| formula | space group | system | method | result |
|---|---|---|---|---|
| CoSbTe | Pmn21 | - | PBEsol+DMFT | Sommerfeld coefficient γ 2.328 mJ/(mol K²) |
| Ca2OSc2Si2 | I4/mmm, no. 139 | - | r2SCAN meta-GGA | E_hull 0.0 meV/atom; cohesive energy 4.98 eV atom⁻¹; electronic DOS g(EF) 0.09 per eV per atom; γ_band 1.54 mJ/(mol K²); calculated density 2.81 g/cm^3 |
| AsCuNb6P | P-6, no. 174 | - | PBEsol+DMFT | Sommerfeld coefficient γ 23.139 mJ/(mol K²) |
| ordered MgTe0.8S0.2 | P3m1, no. 156 | - | r2SCAN+rVV10 | vibrational entropy S_vib at T = 50 K 12.6 J/(mol K); vibrational entropy S_vib at T = 100 K 28.6 J/(mol K); vibrational entropy S_vib at T = 200 K 54.4 J/(mol K); vibrational entropy S_vib at T = 298 K 72.2 J/(mol K); vibrational entropy S_vib at T = 600 K 105.8 J/(mol K); vibrational entropy S_vib at T = 1000 K 131.0 J/(mol K) |
| CrB-type BV | - | - | PBEsol+DMFT | Sommerfeld coefficient γ 1.778 mJ/(mol K²) |
| InPtTa6 | Pm-3, no. 200 | - | r2SCAN meta-GGA | E_hull 82 meV/atom; cohesive energy 7.15 eV atom⁻¹; electronic DOS g(EF) 1.32 per eV per atom; γ_band 24.88 mJ/(mol K²); calculated density 16.22 g/cm^3; heat of formation with spin-orbit effects included -0.193 eV atom⁻¹ |
| As8Hf4Ni3 | P-4m2, no. 115 | - | PBEsol+DMFT at 600 K with a fixed double counting | magnetic-ion character at the poorer band edge in DMFT, set to 0 if gapless or if a wide band determines the gap 0.00 %; electronic heat capacity coefficient by DMFT 9.4 mJ/(mol K²) |
| C6H8CdN10O2 | Fdd2, no. 43 | - | r2SCAN+rVV10 | vibrational entropy S_vib at T = 50 K 43 J/(mol K); vibrational entropy S_vib at T = 100 K 119 J/(mol K); vibrational entropy S_vib at T = 200 K 246 J/(mol K); vibrational entropy S_vib at T = 298 K 346 J/(mol K); vibrational entropy S_vib at T = 600 K 597 J/(mol K); vibrational entropy S_vib at T = 1000 K 850 J/(mol K) |
| CrCuMnS4 | Imma, no. 74 | - | r2SCAN meta-GGA | E_hull 0.0 meV/atom; cohesive energy 4.07 eV atom⁻¹; electronic DOS g(EF) 0.19 per eV per atom; γ_band 3.22 mJ/(mol K²); calculated density 4.16 g/cm^3 |
| CaO8V3 | P-1, no. 2 | - | r2SCAN+U, quasi-harmonic to first order, at constant pressure, with the electrons' part, if any | CP (r²SCAN+U, T = 300 K) 220 J/(mol K) |
| C2F6 | C2/m, no. 12 | - | a learned potential, harmonic, on a structure that the potential relaxed and DFT didn't | MLIP ratio of the top to the bottom of the first phonon gap (1 if gapless) 1.1; MLIP zero-point energy E_ZPE 103.7 meV/atom; vibrational entropy at 298 K from a machine-learning potential 181.6 J/(mol K) |
| NbPV2 | Cmcm, no. 63 | -1% equibiaxial strain in (001) | PBEsol+DMFT | Sommerfeld coefficient γ 5.828 mJ/(mol K²) |